Simulation summary

Q: What does r2SCAN+rVV10 give for Ba₆AuP₂N [P2₁/c]?
A: The formation energy relative to the convex hull is 79 meV/atom, the cohesive energy (E_coh) is 3.80 eV per atom, the D(EF) is 0.18 per eV per atom, the bare electronic specific heat coefficient γ is 4.3 mJ/(mol K²), the volumetric mass density is 5.36 g/cc and the energy of formation including the spin-orbit interaction is -0.894 eV per atom.

Task: estimate the DFT-r2SCAN result for V₂Co₃Ga [Cmmm].
Answer: formation energy relative to the convex hull 66 meV/atom, cohesive energy (E_coh) 4.59 eV per atom, D(EF) 0.33 per eV per atom, bare electronic specific heat coefficient γ 4.68 mJ/(mol K²) and volumetric mass density 8.04 g/cc

Task: estimate the DFT-r2SCAN result for BaSi4O9 [P321].
Answer: heat capacity Cv at 50 K 25 J/(mol K), heat capacity Cv at 100 K 71 J/(mol K), heat capacity Cv at 200 K 154 J/(mol K), heat capacity Cv at 298 K 214 J/(mol K), heat capacity Cv at 600 K 298 J/(mol K) and heat capacity Cv at 1000 K 329 J/(mol K)

Task: estimate the DFT-r2SCAN result for ZrNi₃ [R3̄m].
Answer: formation energy relative to the convex hull 0.0 meV/atom, cohesive energy (E_coh) 5.35 eV per atom, D(EF) 0.29 per eV per atom, bare electronic specific heat coefficient γ 2.76 mJ/(mol K²) and volumetric mass density 8.66 g/cc
In the lab, ZrNi3 (P63/mmc) shows a density of 8.3 g/cm³.

Q: What does DFT-r2SCAN give for La₂Pd₅Al₃ [Ibam]?
A: The formation energy relative to the convex hull is 46 meV/atom, the cohesive energy (E_coh) is 4.78 eV per atom, the D(EF) is 0.53 per eV per atom, the bare electronic specific heat coefficient γ is 12.6 mJ/(mol K²) and the volumetric mass density is 7.60 g/cc.

Q: What does DFT-PBEsol give for ScSn₂NbO₆ [Amm2]?
A: The min. optical phonon freq. at Γ (imag. as negative) is 64.65 cm-1, the average electronic part of the relative permittivity is 6.284, the average linear thermal expansion coefficient at room temperature is 4.683 ppm/°C, the Grüneisen coefficient at a temperature of 300 K is 0.551, the Cp at room temperature is 203.6 J/(mol K) and the entropy at 298.15 K is 241.1 J/(mol K).

Q: What does r2SCAN, harmonic give for holmium vanadate (HoVO4) [I4₁/a]?
A: The upper-to-lower edge frequency ratio of the lowest phonon band gap (r2SCAN, 1 if no gap) is 1.43, the r2SCAN-calculated energy of zero-point motion is 72.1 meV/atom and the phonon entropy at 298 K calculated with r2SCAN is 114.0 J/(mol K).

Task: estimate the r2SCAN+U result for K₂FeF₅ [Pnma].
Answer: S_vib at 50 K 24.0 J/(mol K), S_vib at 100 K 77.6 J/(mol K), S_vib at 200 K 168.8 J/(mol K), S_vib at 298 K 235.2 J/(mol K), S_vib at 600 K 364.8 J/(mol K) and S_vib at 1000 K 464.8 J/(mol K)

Task: estimate the DFT-r2SCAN result for Sc3IrO6 [R-3].
Answer: heat capacity Cv at 50 K 18 J/(mol K), heat capacity Cv at 100 K 63 J/(mol K), heat capacity Cv at 200 K 144 J/(mol K), heat capacity Cv at 298 K 188 J/(mol K), heat capacity Cv at 600 K 231 J/(mol K) and heat capacity Cv at 1000 K 242 J/(mol K)

Q: What does DFT-r2SCAN give for a-Ni₅₀Mo₁₀B₄₀ (at.%) (remark: a learned potential made the glass)?
A: The vibrational entropy at room temperature is 2.57 k_B per atom and the ZPE is 60.6 meV/atom.

Q: What does DFT-r2SCAN give for CeYGa3 [Cmcm]?
A: The formation energy relative to the convex hull is 0.0 meV/atom, the cohesive energy (E_coh) is 4.07 eV per atom, the D(EF) is 0.56 per eV per atom, the bare electronic specific heat coefficient γ is 6.60 mJ/(mol K²) and the volumetric mass density is 6.24 g/cc.

Q: What does DFT-r2SCAN give for PdSn3?
A: The reaction volume change ΔV/V0 (elements → compound) is -5.93 %, the enthalpy of formation is -116.0 kJ/mol and the E_hull (compound itself excluded from the hull) is 5.6 kJ/mol.

Task: estimate the DFT-r2SCAN result for La₂RuGe₂ [C2/m].
Answer: formation energy relative to the convex hull 61 meV/atom, cohesive energy (E_coh) 5.17 eV per atom, D(EF) 0.61 per eV per atom, bare electronic specific heat coefficient γ 7.20 mJ/(mol K²) and volumetric mass density 7.31 g/cc

Task: estimate the DFT-r2SCAN result for ScPd₂Al [P6₃/mmc].
Answer: formation energy relative to the convex hull 41 meV/atom, cohesive energy (E_coh) 4.88 eV per atom, D(EF) 0.68 per eV per atom, bare electronic specific heat coefficient γ 6.36 mJ/(mol K²) and volumetric mass density 6.96 g/cc

Task: estimate the r2SCAN+U result for ScVSbO₆ [C2/c].
Answer: heat capacity Cv at 50 K 15.3 J/(mol K), heat capacity Cv at 100 K 54.0 J/(mol K), heat capacity Cv at 200 K 124.2 J/(mol K), heat capacity Cv at 298 K 164.7 J/(mol K), heat capacity Cv at 600 K 206.1 J/(mol K) and heat capacity Cv at 1000 K 217.8 J/(mol K)

Q: What does DFT-r2SCAN give for Co₃Ga [Fm3̄m]?
A: The formation energy relative to the convex hull is 11 meV/atom, the cohesive energy (E_coh) is 4.34 eV per atom, the D(EF) is 0.76 per eV per atom, the bare electronic specific heat coefficient γ is 7.16 mJ/(mol K²) and the volumetric mass density is 8.96 g/cc.

Q: What does DFT-r2SCAN give for Sr₂VO₃(PO₄) [Cm]?
A: The S_vib at 50 K is 26 J/(mol K), the S_vib at 100 K is 77 J/(mol K), the S_vib at 200 K is 167 J/(mol K), the S_vib at 298 K is 240 J/(mol K), the S_vib at 600 K is 396 J/(mol K) and the S_vib at 1000 K is 526 J/(mol K).

Q: What does DFT-r2SCAN give for Bi-doped Cu₉Al₄ (Bi on 3/16 Al sites) (remark: it fails the test of stability)?
A: The reaction volume change ΔV/V0 (elements → compound) is -5.92 %, the enthalpy of formation is -0.108 eV/atom and the E_hull (compound itself excluded from the hull) is 0.090 eV/atom.

Task: estimate the r2SCAN, harmonic result for half-Heusler TiPdSn.
Answer: upper-to-lower edge frequency ratio of the lowest phonon band gap (r2SCAN, 1 if no gap) 1.18, r2SCAN-calculated energy of zero-point motion 31.6 meV/atom and phonon entropy at 298 K calculated with r2SCAN 97.5 J/(mol K)

Q: What does DFT-r2SCAN give for Sc₃Zn₂Ga₄ [C2/m]?
A: The formation energy relative to the convex hull is 19 meV/atom, the cohesive energy (E_coh) is 3.53 eV per atom, the D(EF) is 0.47 per eV per atom, the bare electronic specific heat coefficient γ is 9.99 mJ/(mol K²) and the volumetric mass density is 5.80 g/cc.

Q: What does DFT-PBEsol give for hafnium monosilicide (HfSi) [Cmcm]?
A: The min. optical phonon freq. at Γ (imag. as negative) is 118.4 cm-1, the average linear thermal expansion coefficient at room temperature is 7.276 ppm/°C, the Grüneisen coefficient at a temperature of 300 K is 1.600, the Cp at room temperature is 44.82 J/(mol K) and the entropy at 298.15 K is 54.28 J/(mol K).

Q: What does DFT-r2SCAN give for Ca₂Ni₄GaGe₃ [P4̄m2]?
A: The formation energy relative to the convex hull is 12 meV/atom, the cohesive energy (E_coh) is 4.26 eV per atom, the D(EF) is 0.58 per eV per atom, the bare electronic specific heat coefficient γ is 13.7 mJ/(mol K²) and the volumetric mass density is 6.20 g/cc.

Q: What does DFT-r2SCAN give for Zr2NiC [Cmcm]?
A: The formation energy relative to the convex hull is 37 meV/atom, the cohesive energy (E_coh) is 6.62 eV per atom, the D(EF) is 0.44 per eV per atom, the bare electronic specific heat coefficient γ is 4.20 mJ/(mol K²) and the volumetric mass density is 7.03 g/cc.

Task: estimate the DFT-r2SCAN result for Li3Ga(BO3)2 [P-1].
Answer: S_vib at 50 K 7 J/(mol K), S_vib at 100 K 34 J/(mol K), S_vib at 200 K 102 J/(mol K), S_vib at 298 K 167 J/(mol K), S_vib at 600 K 323 J/(mol K) and S_vib at 1000 K 460 J/(mol K)

Task: estimate the r2SCAN+rVV10, quasi-harmonic to first order, at constant pressure, with the electrons' part, if any result for sulvanite Cu₃NbTe₄ [P4̄3m].
Answer: heat capacity at constant pressure at room temperature (r2SCAN) 192.8 J/(mol K)

Task: estimate the DFT-r2SCAN result for Sc₅Ni₂Bi [I4/mcm].
Answer: formation energy relative to the convex hull 18 meV/atom, cohesive energy (E_coh) 4.44 eV per atom, D(EF) 0.88 per eV per atom, bare electronic specific heat coefficient γ 16.56 mJ/(mol K²), volumetric mass density 5.53 g/cc and energy of formation including the spin-orbit interaction -0.463 eV per atom

Q: What does DFT-r2SCAN give for HfTiZn4 [F-43m]?
A: The formation energy relative to the convex hull is 0.0 meV/atom, the cohesive energy (E_coh) is 3.12 eV per atom, the D(EF) is 0.38 per eV per atom, the bare electronic specific heat coefficient γ is 5.40 mJ/(mol K²), the volumetric mass density is 8.73 g/cc and the energy of formation including the spin-orbit interaction is -0.301 eV per atom.

Q: What does DFT-r2SCAN give for Nb₂RuIr₅ [Pbam]?
A: The formation energy relative to the convex hull is 0.0 meV/atom, the cohesive energy (E_coh) is 7.46 eV per atom, the D(EF) is 0.48 per eV per atom, the bare electronic specific heat coefficient γ is 8.96 mJ/(mol K²), the volumetric mass density is 17.55 g/cc and the energy of formation including the spin-orbit interaction is -0.613 eV per atom.

Task: estimate the DFT-r2SCAN result for zirconium dodecaboride (ZrB12) [Fm3̄m].
Answer: heat capacity Cv at 50 K 10 J/(mol K), heat capacity Cv at 100 K 36 J/(mol K), heat capacity Cv at 200 K 103 J/(mol K), heat capacity Cv at 298 K 164 J/(mol K), heat capacity Cv at 600 K 261 J/(mol K) and heat capacity Cv at 1000 K 299 J/(mol K)
As measured, it has a heat capacity of 116 J/(mol K) (UB12 type).

Task: estimate the DFT-r2SCAN result for gold (Au).
Answer: electronic contribution to the heat capacity 0.2 J/(mol K)

Q: What does PBEsol+DMFT give for L21 TiCo₂Al?
A: The linear specific heat coefficient γ is 18.824 mJ/(mol K²).

Task: estimate the PET-MAD, harmonic, at constant volume, on a structure that the potential relaxed and DFT didn't result for Sr₂YSnN₃ [P2₁/m].
Answer: harmonic vibrational heat capacity at T = 298 K using a machine-learning force field (MLFF) 151.2 J/(mol K)